| Crystal | Space group | Method | Result |
|---|---|---|---|
| Li₂CrP₂O₇ | P2₁, #4 | r2SCAN+U | nearest neighbours (P–O) 1.50 Å; nearest neighbours (Li–O) 1.87 Å; nearest neighbours (Cr–O) 2.00 Å |
| LaB₂C₂ | P4/mbm, #127 | r2SCAN | nearest neighbours (B–C) 1.53 Å; nearest neighbours (La–C) 2.84 Å |
| ordered Rb₀.₃₇₅K₀.₆₂₅Cl | R3̄m, #166 | r2SCAN+rVV10 | nearest neighbours (K–Cl) 3.12 Å; nearest neighbours (Rb–Cl) 3.24 Å |
| aureolin (K₃Co(NO₂)₆) | - | r2SCAN+U | nearest neighbours (N–O) 1.24 Å; nearest neighbours (Co–N) 1.94 Å; nearest neighbours (K–O) 2.87 Å |
| AgBi₆S₉ | C2/m, #12 | r2SCAN+rVV10 | nearest neighbours (Ag–S) 2.50 Å; nearest neighbours (Bi–S) 2.60 Å |
| Cs₆AuH₃Br₂ | C2/m, #12 | r2SCAN+rVV10 | nearest neighbours (Cs–H) 3.21 Å; nearest neighbours (Cs–Au) 3.55 Å; nearest neighbours (Cs–Br) 3.55 Å |
| ScPd₄Au₃ | I4/mmm, #139 | r2SCAN | nearest neighbours (Pd–Au) 2.79 Å; nearest neighbours (Sc–Pd) 2.79 Å |
| Ba₈Bi₄H₂O | I4/mmm, #139 | r2SCAN+rVV10 | nearest neighbours (Ba–O) 2.61 Å; nearest neighbours (Ba–H) 2.65 Å; nearest neighbours (Bi–H) 3.50 Å; nearest neighbours (Ba–Bi) 3.54 Å |